Simulation summary

When hexagonal Sc2Co12Si7 (space group No. 174) is calculated with r2SCAN, the hull distance is 14 meV atom⁻¹, the energy of cohesion is 5.11 eV/atom, the density of states at the Fermi level is 0.57 per eV per atom, the bare linear specific-heat coefficient γb is 28.1 mJ/(mol K²) and the calculated density is 6.62 g/cc.
We ran r2SCAN on La2NiRuB2N2 (space group P-4m2) and found that its hull distance is 0.0 meV atom⁻¹, its energy of cohesion is 6.19 eV/atom, its density of states at the Fermi level is 0.25 per eV per atom, its bare linear specific-heat coefficient γb is 4.72 mJ/(mol K²) and its calculated density is 7.52 g/cc.
We ran r2SCAN on Sc5Si3 (space group I4/mcm) and found that its hull distance is 52 meV atom⁻¹, its energy of cohesion is 5.03 eV/atom, its density of states at the Fermi level is 0.74 per eV per atom, its bare linear specific-heat coefficient γb is 13.92 mJ/(mol K²) and its calculated density is 3.34 g/cc. Experiment gives Sc5Si3 (P63/mcm) a density of 3.299 g/cm³ (X-ray).
We ran r2SCAN on rhombohedral Ti4Ru (space group No. 166) and found that its hull distance is 0.0 meV atom⁻¹, its energy of cohesion is 5.35 eV/atom, its density of states at the Fermi level is 0.86 per eV per atom, its bare linear specific-heat coefficient γb is 10.10 mJ/(mol K²) and its calculated density is 6.10 g/cc.
When triclinic RuV3S6 (space group No. 2) is calculated with r2SCAN, the hull distance is 87 meV atom⁻¹, the energy of cohesion is 4.84 eV/atom, the density of states at the Fermi level is 0.30 per eV per atom, the bare linear specific-heat coefficient γb is 7.1 mJ/(mol K²) and the calculated density is 4.51 g/cc.
When orthorhombic Ca2IrCuAl (space group No. 44) is calculated with r2SCAN, the hull distance is 10 meV atom⁻¹, the energy of cohesion is 4.24 eV/atom, the density of states at the Fermi level is 0.43 per eV per atom, the bare linear specific-heat coefficient γb is 5.10 mJ/(mol K²), the calculated density is 5.83 g/cc and the formation energy per atom including spin-orbit coupling is -0.474 eV/atom.
We ran r2SCAN on hexagonal Ti2Ir2GaAl (space group No. 187) and found that its hull distance is 105 meV atom⁻¹, its energy of cohesion is 5.82 eV/atom, its density of states at the Fermi level is 0.40 per eV per atom, its bare linear specific-heat coefficient γb is 5.70 mJ/(mol K²), its calculated density is 10.8 g/cc and its formation energy per atom including spin-orbit coupling is -0.802 eV/atom.
When tetragonal Ca2LaMg5 (space group No. 139) is calculated with r2SCAN, the hull distance is 51 meV atom⁻¹, the energy of cohesion is 2.16 eV/atom, the density of states at the Fermi level is 0.58 per eV per atom, the bare linear specific-heat coefficient γb is 10.96 mJ/(mol K²) and the calculated density is 2.45 g/cc.
We ran r2SCAN on LaNiZnN (space group P4/nmm) and found that its hull distance is 62 meV atom⁻¹, its energy of cohesion is 4.54 eV/atom, its density of states at the Fermi level is 0.20 per eV per atom, its bare linear specific-heat coefficient γb is 1.92 mJ/(mol K²) and its calculated density is 7.13 g/cc.
We ran r2SCAN on YTi3 (space group P63/mmc) and found that its hull distance is 199 meV atom⁻¹, its energy of cohesion is 4.34 eV/atom, its density of states at the Fermi level is 0.90 per eV per atom, its bare linear specific-heat coefficient γb is 8.52 mJ/(mol K²) and its calculated density is 4.60 g/cc.
When tetragonal Ta3Si (space group No. 82) is calculated with r2SCAN, the hull distance is 27 meV atom⁻¹, the energy of cohesion is 7.59 eV/atom, the density of states at the Fermi level is 0.53 per eV per atom, the bare linear specific-heat coefficient γb is 4.96 mJ/(mol K²), the calculated density is 14.09 g/cc and the formation energy per atom including spin-orbit coupling is -0.471 eV/atom. Experimentally, Ta3Si (P42/n) has a formation enthalpy of -36.9 kcal/mol, or -0.4 eV/atom (298 K). Experimentally, Ta3Si (PTi3 type, P42/n) has a density of 14.11 g/cm³.
We ran r2SCAN on orthorhombic Nb9Mn2Ge8 (space group No. 62) and found that its hull distance is 44 meV atom⁻¹, its energy of cohesion is 5.45 eV/atom, its density of states at the Fermi level is 0.44 per eV per atom, its bare linear specific-heat coefficient γb is 19.6 mJ/(mol K²) and its calculated density is 8.13 g/cc.
We ran r2SCAN on orthorhombic Hf3ZrNi2 (space group No. 63) and found that its hull distance is 24 meV atom⁻¹, its energy of cohesion is 6.00 eV/atom, its density of states at the Fermi level is 0.72 per eV per atom, its bare linear specific-heat coefficient γb is 10.20 mJ/(mol K²), its calculated density is 11.53 g/cc and its formation energy per atom including spin-orbit coupling is -0.324 eV/atom.
When orthorhombic Zr3MnRh2 (space group No. 65) is calculated with r2SCAN, the hull distance is 72 meV atom⁻¹, the energy of cohesion is 5.75 eV/atom, the density of states at the Fermi level is 0.85 per eV per atom, the bare linear specific-heat coefficient γb is 12.06 mJ/(mol K²) and the calculated density is 8.29 g/cc.
We ran r²SCAN+rVV10 on monoclinic InZrSe2 (space group No. 12) and found that its hull distance is 74 meV atom⁻¹, its energy of cohesion is 4.61 eV/atom, its density of states at the Fermi level is 0.48 per eV per atom, its bare linear specific-heat coefficient γb is 4.56 mJ/(mol K²) and its calculated density is 5.80 g/cc.
We ran r2SCAN on cubic Ca4Pt (space group No. 221) and found that its hull distance is 45 meV atom⁻¹, its energy of cohesion is 3.28 eV/atom, its density of states at the Fermi level is 0.61 per eV per atom, its bare linear specific-heat coefficient γb is 7.15 mJ/(mol K²), its calculated density is 3.26 g/cc and its formation energy per atom including spin-orbit coupling is -0.447 eV/atom.